Ni2Rh [Immm] was studied in r2SCAN, where its plasma energy ħω_p equals 6.04 eV, its RMS Fermi velocity equals 4.71 ×10⁵ m/s, its bulk resistivity × electron mean free path equals 7.50 ×10⁻¹⁶ Ω m², its smallest intraband plasma frequency equals 5.49 eV, its largest intraband plasma frequency equals 6.77 eV and its resistivity × MFP along the best axis equals 5.48 ×10⁻¹⁶ Ω m².